Simulation summary

compound, space group, system, expt., functional, remark, result
CsGdS2, P63/mmc, -, -, PET-OMat-S (machine-learned potential), -, lowest optical phonon at the zone centre (negative if imaginary) 33.31 cm⁻¹
Mg2V3O8, No. 12, -, -, r2SCAN+U and HSE06, -, strongest infrared line 228 cm-1; strongest infrared line's intensity 2509 km/mol; total infrared intensity 15168 km/mol; highest polar longitudinal frequency 846 cm-1
Zr2MoGe2, No. 127, at the lattice parameters of Zr2MoSi2, -, DFT (r2SCAN), -, density of states within about 0.2 eV of the Fermi level 0.299 states/eV per atom
BaAgBiTe3, No. 11, electron carriers, -, HSE06 with spin–orbit coupling, -, highest power factor over relaxation time (300 K) 6.1 ×10¹⁰ W/(m K² s); highest power factor over relaxation time (600 K) 11 ×10¹⁰ W/(m K² s); highest power factor over relaxation time (900 K) 15 ×10¹⁰ W/(m K² s)
Rb4InI5, No. 79, -, -, r2SCAN+rVV10, -, mean Bader basin volume (Rb) 30.5 Å³; mean Bader basin volume (In) 35.5 Å³; mean Bader basin volume (I) 61.5 Å³
epsilon-tricobalt nitride, -, (11-20)-plane biaxial strain: -1.5%, -, MS1, -, computed band gap 0.0 eV
LaPd4In2Al, No. 166, -, -, DFT (r2SCAN), -, permittivity at 633 nm (ε1) -9.1; permittivity at 633 nm (ε2) 7.3
LiNiAsO4, No. 74, -, -, r2SCAN+U, -, shear modulus 79 GPa; Young's modulus 202 GPa
tetragonal tantalum phosphide (001) with a cubic ScPt3(110) overlayer, -, -, -, r2SCAN+rVV10, -, shortest distance across 2.41 Å
Ho3ScO6, R-3, -, -, DFT (r2SCAN), -, mean phonon frequency (Ho) 149 cm-1; mean phonon frequency (Sc) 295 cm-1; mean phonon frequency (O) 420 cm-1
TaRh2Ir, P4/mmm, -, -, DFT (r2SCAN), -, states at the Fermi level per eV per atom of its element (Ta 5d) 0.15; states at the Fermi level per eV per atom of its element (Rh 4d) 0.41; states at the Fermi level per eV per atom of its element (Ir 5d) 0.42
CaCuO2, No. 65, -, -, DFT-PBEsol, -, volume 11 Å³ per atom
GaPSe4, No. 14, -, -, r2SCAN+rVV10 and r2SCAN, -, electron Frohlich coupling 0.768; electron polaron binding 20 meV; electron polaron mass 1.0 m_e; hole Frohlich coupling 0.797; hole polaron binding 21 meV; hole polaron mass 1.1 m_e
PdAgZn5, No. 74, -, -, DFT (r2SCAN), -, volume 15 Å³ per atom
Heusler Ni2MnSn, -, -, saturation moment per atom 1.05 μB (L2_1 Heusler), r2SCAN0, -, net magnetic moment 1.2 μB per atom
La2CoInSn, No. 123, -, -, DFT (r2SCAN), -, nearest neighbours (Co–In) 2.48 Å; nearest neighbours (La–Co) 2.61 Å; nearest neighbours (La–Sn) 3.60 Å
CsV4Se8O24Cl, No. 79, -, -, r2SCAN+U, -, magnetisation 0.079 T
barium yttrium niobate, No. 87, -, -, DFT (r2SCAN), -, strongest Raman line 795 cm-1; strongest Raman line percent of area 25; strongest Raman line efficiency 74 ×10⁻⁹ per cm per sr; total Raman efficiency 300 ×10⁻⁹ per cm per sr; mean electronic permittivity 4.44
Sr2Au15In2, No. 166, -, -, DFT (r2SCAN), -, mean interband ε2 from 800 to 2500 nm 44
CdHg2BeTe4, No. 82, -, -, r2SCAN+D3(BJ)-ATM, -, volume 31 Å³ per atom
YSi3N5, No. 19, "aluminum substitutional on silicon, 4a site (0.04, 0.96, 0.04), most favorable growth conditions for the defect", -, r2SCAN with HSE06 band edges, further charges may be stable, formation energy with Fermi level at valence band top (charge 0) 2.23 eV; formation energy with Fermi level at valence band top (charge -1) 3.22 eV
La2Ni2Cu3, C2/m, -, -, DFT (r2SCAN), -, width of hyperbolic range 0.00 eV; mean interband ε2 from 800 to 2500 nm 41
Zr2AgC, No. 166, -, -, DFT (r2SCAN), -, absorption of a small sphere in water (400 to 700 nm) 19 μm²/μm³; absorption of a small sphere in water (700 to 1350 nm) 5.6 μm²/μm³
BeAg2GeTe3Se, No. 1, (001)-plane biaxial strain: -1.5%, -, DFT (r2SCAN), -, "energy relative to the unstrained cell 2.105 meV/atom; mean in-plane stress, positive in tension -0.845 GPa"
Ca6RuBi2, No. 14, -, -, DFT (r2SCAN), -, net magnetic moment 0.0 μB per atom
Ag2AuF8, C2/m, -, -, DFT (r2SCAN), -, absorption of a small sphere in water (400 to 700 nm) 49 μm²/μm³; absorption of a small sphere in water (700 to 1350 nm) 9.9 μm²/μm³
C7H9N, No. 15, 3 GPa, -, HSE06+BSE, -, binding energy of the lowest direct exciton 2.145 eV; energy of the lowest bright exciton 3.841 eV; refractive index at 589 nm with excitons 1.934
ordered Hg0.25Zn0.75Se0.25S0.75, No. 25, -, -, DFT-PBEsol, doubtful, static dielectric constant 12
La3GaI3, No. 214, -, -, r2SCAN+rVV10, -, quadrupole coupling size (Ga) 1.24 MHz; highest NQR line (Ga) 0.618 MHz; field gradient Vzz (I) 7.37 ×10²¹ V/m²; field gradient's asymmetry (I) 0.02; quadrupole coupling size (I) 123 MHz; highest NQR line (I) 36.8 MHz
zinc aluminate spinel, -, -, -, SCAN, -, computed band gap 4.7 eV
In2GeS4, No. 62, "arsenic substitutional on germanium, at the chemical potential limit most favorable to the defect", -, r2SCAN with HSE06 band edges, -, formation energy with Fermi level at valence band top (charge +1) 0.21 eV; formation energy with Fermi level at valence band top (charge 0) 1.37 eV; formation energy with Fermi level at valence band top (charge -1) 2.75 eV
Ca4Ag5Si3, No. 8, -, -, DFT (r2SCAN), -, nearest neighbours (Si–Si) 2.51 Å; nearest neighbours (Ag–Si) 2.57 Å; nearest neighbours (Ca–Ag) 3.06 Å; nearest neighbours (Ca–Si) 3.07 Å